Computed values

Formula  Symmetry  Theory  Remark  Result
W3MoS8  Imm2  GFN1-xTB (tight binding)  doubtful: it relaxed to a cell whose proportions differ from the given one's by over 8%  cell volume V (24 atoms) 411.8 Å³; volume per atom 17.16 Å³
InGaAlN3  P3m1  PET-MAD-S 1.6+D3(BJ) (machine-learned potential)  -  conventional cell volume 73.65 Å³; number of formula units Z 1; volume per atom 12.28 Å³
CaTiF6  Fm-3m  vdW-DF-cx  -  unit-cell volume 568.4 Å³; number of formula units Z 4; volume per atom 17.76 Å³
alpha-ThSi2-type LaSi2  -  PBEsol  -  unit cell volume 252.3 Å³; number of atoms in the cell 12; volume per atom 21.03 Å³
Ba2CrNbS4O2  I4/mmm  HSE06  not the ground state  unit cell volume (20 atoms) 385.7 Å³
Mn3Fe3W2O12  P1  r²SCAN+U  -  volume of the unit cell (Z = 1) 226.6 Å³; volume per atom 11.33 Å³
ordered Ge0.5SiSn0.5C  P3m1  rev-vdW-DF2  -  unit cell volume (6 atoms) 92.04 Å³
Rb2AuAgSe2  C2/m  BEEF-vdW  -  unit cell volume 466.7 Å³; number of formula units Z 2
stillwellite-type PrGeBO5  P31  r2SCAN  -  unit cell volume (24 atoms) 287.3 Å³; volume per atom 11.97 Å³
HfPtCuIn  F-43m  mBEEF  -  unit-cell volume (16 atoms) 265.2 Å³
AuAg4In  Pm  optB88-vdW  -  unit-cell volume (Z = 1) 112.5 Å³; volume per atom 18.75 Å³
W2CoAg  Pmm2  r2SCAN  -  unit cell volume (Z = 1) 58.36 Å³; volume per atom 14.59 Å³
Sr3Ga2O6  P21/c  r2SCAN  -  volume of the conventional unit cell 357.7 Å³; number of formula units Z 2
MoZr2N  C2/m  HSE06  -  cell volume V 132.5 Å³; number of formula units Z 2; volume per atom 16.57 Å³
Hf2PdPt3Au2  C222  PET-OMAD-S (machine-learned potential)  -  unit-cell volume 260.9 Å³; number of atoms in the cell 16; volume per atom 16.30 Å³
BiSb3Se4Te2  Cm  rVV10  -  cell volume V 611.9 Å³; number of atoms in the cell 20